Calculations on Fm-3m Ag(100)/P4/mmm TiAlN2(001) [rock salt (100)] with r2SCAN+rVV10 yield a work of separation of 1.94 J/m², a shortest distance across of 2.51 Å and a contact potential of 2.62 eV.
Calculations on P6/mmm YSi2(10-11)/Pnma La2TiO5(001) with r2SCAN+rVV10 yield a shortest distance across of 1.69 Å and an interface dipole of 2.28 eV.
With r2SCAN with HSE06 band edges, we obtain for V_O in LaAgOTe [#129] (remark: further charges may be stable) a unpaired electrons (charge +2) of 0.00, a unpaired electrons (charge +1) of 1 and a unpaired electrons (charge 0) of 0.00.
With r²SCAN, we obtain for the (100) face of TiSn2O6 [#136] a surface energy of 1.24 J/m².
With r2SCAN+U, we obtain for a random alloy of LaV0.125Sc0.875O3 [Pnma] a volume of 13.2 Å³ per atom.
With r²SCAN, we obtain for Pd5Pt6Ag [#71] a plasma frequency of 5.00 eV, a rms Fermi velocity of 3.15 ×10⁵ m/s, a resistivity times mean free path of 7.43 ×10⁻¹⁶ Ω m², a lowest plasma frequency of 4.68 eV, a highest plasma frequency of 5.35 eV and a resistivity times mean free path along best axis of 6.66 ×10⁻¹⁶ Ω m².
With r2SCAN+rVV10, we obtain for Cr3N2 [#139] a largest atomic moment of 2.34 μB, a magnetisation of 0.48 T and a size of the spin polarisation at Fermi level of 37 %.
With r²SCAN, we obtain for Ti4Ta2Au3C3 [#15] a mean Bader charge (Ti) of 1.59 e, a mean Bader charge (Ta) of 1.58 e, a mean Bader charge (Au) of -1.13 e and a mean Bader charge (C) of -2.05 e.
Calculations on La2NiSnO6 [#14] with r2SCAN+U yield a largest spin moment within a sphere of 1.71 μB and a best other order less best altermagnet of -0.4 meV per magnetic atom.
With r²SCAN, we obtain for Y2IrZn [#11] an elastic constant (C46) of -0.1 GPa.
Calculations on P-3m1 CaMg2N2(10-11)/I-42d CuInSe2(110) with r2SCAN+rVV10 yield a work of separation of 0.763 J/m², a shortest distance across of 2.00 Å and an interface dipole of -2.35 eV.
Calculations on Ti2MoSi6 [#21] with r²SCAN yield a formation energy of -0.51 eV per atom.
With r²SCAN, we obtain for Co7Ir [#225] a density of 10.91 g/cm³, a cohesive energy of 5.01 eV/atom and a states at Fermi level of 0.68 per eV per atom.
Calculations on Fe2CuGa [#139] with r²SCAN yield a shear modulus of 52.1 GPa, a Young's modulus of 141 GPa, a Poisson ratio of 0.35, a density of 8.34 g/cm³, a hydrostatic bulk modulus of 155 GPa and a universal anisotropy index of 11.
With r²SCAN, we obtain for Ca2RuIrSi2 [#115] a width of hyperbolic range of 0.02 eV and a mean interband ε2 from 800 to 2500 nm of 16.
Calculations on TaRh [#123] with PET-OMAD-S (machine-learned potential) yield a volume of 15.4 Å³ per atom.